DFT results

1. 6R-PbI2: r2SCAN+rVV10 isochoric specific heat at 298 K 0.161 J/(g K)
2. K2MnCl6 in Fm-3m, No. 225: r2SCAN+U isochoric specific heat at 298 K 0.611 J/(g K)
3. YSc3O6 in Ia-3, No. 206: r²SCAN isochoric specific heat at 298 K 0.601 J/(g K)
4. TaSbF10 in P-1, No. 2: r2SCAN+rVV10 isochoric specific heat at 298 K 0.486 J/(g K)
5. Zr2TiS6 in C2/m, No. 12: r2SCAN+rVV10 isochoric specific heat at 298 K 0.477 J/(g K)
6. Sr2TcO4 in I4/mmm, No. 139: r²SCAN isochoric specific heat at 298 K 0.425 J/(g K)
7. SrCr2F6 in C2/m, No. 12: r2SCAN+U isochoric specific heat at 298 K 0.641 J/(g K)
8. SrZnAsF in P4/nmm, No. 129: r²SCAN isochoric specific heat at 298 K 0.380 J/(g K)